Simulation summary

* Mg2VO3 (space group Fddd): r2SCAN+U MFP above which phonons contribute half of κL at 300 K from the Boltzmann transport equation with r²SCAN+U 86.5 nm, 4-phonon to total scattering rate ratio τ_4ph⁻¹/τ_tot⁻¹ for heat-carrying modes (phonon BTE, r2SCAN+U, 300 K) 3.9 %